First-principles data

r2SCAN+U predicts that rhombohedral BaCo2(PO4)2 in R-3 (600 K) has a 3rd-order/2nd-order force ratio in percent for thermal displacements with classical statistics of 20, a four-phonon percentage of the total scattering rate of heat-carrying phonons of 17 and a 100 × κ_C/(κ_P + κ_C) of 20.